{"formula": "cadmium silicon arsenide (110) [I-42d]/aluminum arsenide (110) [F-43m] junction", "xc": "r2SCAN+rVV10 with dielectric-dependent hybrid r2SCAN band edges", "remark": "not checked against measurements", "valence band offset of the film with respect to the substrate [eV]": 0.45, "conduction band offset of the film with respect to the substrate [eV]": -0.25}